Computed values

K₄Ra₂SnAs₄ (space group Cc) was studied in r²SCAN+rVV10, where its cell volume V equals 1573 Å³ and its number of atoms in the cell equals 44.
Cs₂NiF₅ (space group P4/mmm) was studied in r²SCAN+rVV10, where its cell volume V (Z = 1) equals 161.7 Å³ and its volume per atom equals 20.22 Å³.
LuZrHgGa₂ (space group Pmc2₁) was studied in r²SCAN, where its unit cell volume (10 atoms) equals 199.8 Å³ and its volume per atom equals 19.98 Å³.
Within rVV10, Ta₂WS₅Se (space group Cm) is found to have a volume of the conventional unit cell (Z = 2) of 358.6 Å³.
HfMoN₂ (space group P6̄m2) was studied in PET-MAD-S 1.6 (machine-learned potential), where its cell volume V equals 43.40 Å³ and its number of atoms in the cell equals 4.
Within PBE, Sr₂HfZrO₆ (space group Pmma) is found to have a unit-cell volume (20 atoms) of 281.1 Å³ and a volume per atom of 14.05 Å³.
Within LDA, rock-salt VN (space group Fm-3m) is found to have a unit cell volume (8 atoms) of 66.74 Å³.
Within TPSS, SnSiGe₂O₈ (space group Imm2) is found to have a conventional cell volume of 238.2 Å³ and a number of formula units Z of 2.
Within r²SCAN, NiMnFeCl₆ (space group Pnn2) is found to have a cell volume V (Z = 2) of 368.3 Å³ and a volume per atom of 20.46 Å³.
Within PBEsol, Cs₂KScI₆ (space group Fm3̄m) is found to have a conventional cell volume of 1829 Å³ and a number of atoms in the cell of 40.
α-MnSO₄ was studied in r²SCAN+U+rVV10, where its cell volume equals 285.6 Å³, its number of atoms in the cell equals 24 and its volume per atom equals 11.90 Å³.
ZrTiN₂ (space group P4/mmm) was studied in LDA, where its cell volume equals 41.74 Å³ and its number of formula units Z equals 1.
Within PET-OMat-S (machine-learned potential), TaNbCo₆ (space group P4/mmm) is found to have a conventional cell volume (8 atoms) of 96.42 Å³.
Within r²SCAN+rVV10, MoReSe₄ (space group P6̄m2) (remark: doubtful) is found to have a volume of the conventional unit cell of 124.7 Å³ and a number of formula units Z of 1.
Within r²SCAN, Mg₄Pt₂AlSi (space group P6̄m2) is found to have a unit cell volume (Z = 1) of 138.2 Å³ and a volume per atom of 17.27 Å³.
Al₄PAsSb₂ (space group Amm2) was studied in PBEsol, where its conventional cell volume equals 402.8 Å³ and its number of formula units Z equals 2.
EuSi (space group Cmcm) was studied in r²SCAN, where its cell volume V (8 atoms) equals 199.6 Å³.
Within optB86b-vdW, HfTe₂ (space group P3̄m1) is found to have a cell volume V (Z = 1) of 89.52 Å³.
AgYTe₂ (space group P4̄2₁m) was studied in HSE06, where its unit-cell volume equals 238.8 Å³ and its number of atoms in the cell equals 8.
Within MACE-MPA-0 (machine-learned potential), CdZnTe2 (space group P3m1) is found to have a unit cell volume of 133.0 Å³ and a number of formula units Z of 1.
Within LDA, VNbN₂ (space group P6̄m2) is found to have a unit-cell volume (4 atoms) of 37.03 Å³.
Within PET-OMat-S (machine-learned potential), Ta2W4Mo (space group R-3m) is found to have a unit-cell volume (hexagonal axes) of 348.9 Å³ and a number of formula units Z of 3.
CsBiHf₂O₆ (space group Pmm2) was studied in r²SCAN, where its volume of the conventional unit cell (Z = 1) equals 146.5 Å³.
Within r²SCAN, Fr₂NaLiSe₂ (space group P4̄m2) is found to have a volume of the conventional unit cell (6 atoms) of 197.0 Å³.